First-principles data

Calculations on tetragonal BaPbCu$_2$Se$_2$F$_2$ [P4mm] with WC yield a median photon energy of the optical transitions of 4.036 eV.
With DFT-r2SCAN, we obtain for tetragonal ordered K$_{0.5}$Na$_{0.5}$CuC$_2$ [P4/mmm] a median photon energy of the optical transitions of 4.333 eV.
With DFT (LDA), we obtain for cubic germanium tetrafluoride [I-43m] (pressure: 3 GPa) a median photon energy of the optical transitions of 12.82 eV.
Calculations on hexagonal silica [P6$_3$22] ([11-20] axis strained uniaxially by -1.6%) with HSE06+BSE yield a median photon energy of the optical transitions of 11.32 eV.
With DFT-r2SCAN, we obtain for trigonal BaTaSbO$_6$ [P312] a median photon energy of the optical transitions of 9.324 eV.
Calculations on rhombohedral LAO with DFT-r2SCAN yield a median photon energy of the optical transitions of 9.630 eV.
Calculations on Pb4SSe2Te [Cccm] with mTASK yield a median photon energy of the optical transitions of 3.598 eV.
Calculations on ZnTiO3 [Pnma] (on the lattice of CdTiO3) with evGW@r2SCAN yield a median photon energy of the optical transitions of 7.619 eV.
Calculations on orthorhombic RhAsS [Pmn2$_1$] (with the lattice vectors of CoAsS) with DFT-PBEsol yield a median photon energy of the optical transitions of 3.642 eV.
With DFT-HSE06, we obtain for K6OSeS [P-3m1] (superlattice period 2 + 2) a median photon energy of the optical transitions of 7.093 eV.
Calculations on rhombohedral PbSrNBr [R3m] with r2SCAN+rVV10 yield a median photon energy of the optical transitions of 5.189 eV.
With HSE06+BSE, we obtain for monoclinic PbS$_2$O$_8$ [C2/m] a median photon energy of the optical transitions of 7.019 eV.